Simulation summary

With r2SCAN meta-GGA, we obtain for orthorhombic Pt₆PdNi₅ (space group No. 71) a magnetic moment of 7.02 μB/formula unit.